Computed values

Q: What does r2SCAN with HSE06 band edges give for oxygen at the phosphorus position (O_{P}) in monoclinic cadmium tetraphosphide (P2_1/c, No. 14) (Wyckoff 4e, fractional coordinates (0.26, 0.21, 0.75), defect formation energy minimized over allowed chemical potentials)?
A: The formation energy with the Fermi level at midgap is 1.40 eV.

Task: estimate the r2SCAN+rVV10 with HSE06 band edges result for a tellurium-on-zinc antisite (Te_{Zn}) in rhombohedral ordered Cd0.5Zn0.5Te (R3m, No. 160) (in the growth regime where the defect forms most readily).
Answer: formation energy with the Fermi level at midgap 1.54 eV

Q: What does r2SCAN with HSE06 band edges give for aluminum at the zinc position (Al_{Zn}) in trigonal As2 Sr1 Zn2 (P-3m1, No. 164) (in the growth regime where the defect forms most readily)?
A: The formation energy with the Fermi level at midgap is 0.23 eV.

Task: estimate the r2SCAN+rVV10 with HSE06 band edges result for phosphorus at the silicon position (P_{Si}) in orthorhombic Cd1 Cu2 Se2 Si1 Te2 (Fmm2, No. 42) (in the growth regime where the defect forms most readily).
Answer: formation energy with the Fermi level at midgap 1.58 eV